Calculated properties

Crystal  Symmetry  Theory  Remark  Result
tetragonal YCr2Se4  I4_1/amd  r2SCAN  -  total spin moment per formula unit 7.0 μB
trigonal ThSn2O6  P-31m  r2SCAN  -  magnetic moment 0.00 μB/formula unit
rhombohedral SrUO4  R-3m  r2SCAN  -  magnetic moment 0.00 μB per formula unit
tetragonal KTl4Se2I  I4/mcm  r2SCAN+rVV10  -  net magnetic moment 0.00 μB per formula unit
monoclinic Ba2CrF6  P2_1/c  r2SCAN+U  -  net moment m per formula unit 0.00 μB
orthorhombic ZrMnP2S  Cmmm  r2SCAN+rVV10  -  net magnetic moment 0.00 μB per formula unit
trigonal SnVAsO6  P312  HSE06  not the ground state  total spin moment 2.00 μB/formula unit
monoclinic Po3Se4  C2/c  r2SCAN+rVV10  -  net magnetic moment 0.00 μB/formula unit